| formula | space group | system | method | remark | result |
|---|---|---|---|---|---|
| LiTaO₃ (lithium metatantalate) | C2/m, No. 12 | - | r²SCAN | - | VB1–VB2 splitting 0.13 eV |
| ZrCu₂Ni₂Ga | Imm2, No. 44 | +1% biaxial strain in the (001) plane, other dimensions held | PET-OMat-S (machine-learned potential) | - | energy difference ΔE with respect to the unstrained lattice 2.617 meV atom⁻¹; mean in-plane stress (negative in compression) 3.001 GPa |
| CuAlSe₂ (copper aluminum selenide) | R3m, No. 160 | - | r²SCAN | - | electric field gradient Vzz at Cu 7.46 ×10²¹ V/m²; asymmetry parameter of the electric field gradient at Cu 0.00; magnitude of e²qQ/h at the Cu site 39.7 MHz; highest-frequency Cu NQR line 19.8 MHz; electric field gradient Vzz at Al -2.51 ×10²¹ V/m²; asymmetry parameter of the electric field gradient at Al 0.00 |
| CaRh₂O₆ | P-31m, No. 162 | - | r²SCAN | - | B/G ratio 2.31; longitudinal sound velocity 5.86 km/s; shear sound velocity 3.07 km/s; average elastic wave velocity vm 3.43 km/s; Debye temperature (ΘD) 439 K; lower limit of lattice thermal conductivity 1.2 W/m-K |
| Tl₂GaBr₃ | Immm, No. 71 | - | r²SCAN+rVV10 shifted to the HSE06 gap | - | RI (long-wavelength limit) 2.29; electronic part of the relative permittivity (εel) 5.24; index of refraction at 589 nm 2.47; birefringence Δn at long wavelengths 0.020; birefringence (λ = 589 nm) 0.021; photon energy at which the direct absorption coefficient reaches 1 μm⁻¹ 2.47 eV |
| B₄AlP₃As₂ | Imm2, No. 44 | - | PET-OMAD-S (machine-learned potential) | - | E_form -0.2 eV atom⁻¹ |
| Cs₂Ag₂F₅ | Imma, No. 74 | - | r²SCAN+rVV10 | - | calculated band gap Eg 0.0 eV |
| IrCu | I41/amd | - | SevenNet-0 (machine-learned potential) | without LO-TO splitting | highest optical phonon frequency at Γ 215 cm⁻¹ |
| IrPtSn₂ | Pmma, No. 51 | - | r²SCAN | - | C11 307 GPa; C12 109 GPa; C13 110 GPa; C22 202 GPa; C23 141 GPa; C33 200 GPa |
| TlPuCl₅ | C2/c, No. 15 | - | r²SCAN+rVV10 | - | net magnetization 0.23 T |
| Li₂Rh | P6/mmm, No. 191 | - | r²SCAN | - | resistivity × MFP, worst axis 63.8 ×10⁻¹⁶ Ω m² |
| Sr3BiAlO6 | P21/c | at 300 K | r²SCAN | - | median phonon mean free path for heat conduction 25 nm; thermal-conductivity-weighted median phonon group velocity 2.5 km/s; median phonon lifetime (heat-carrying modes) 13 ps |